Formula & Space group & Theory & Average distance from S to its 4 nearest neighbors [Å] \\
\hline
Cd4S3Se & Cm & HSE & 2.561 \\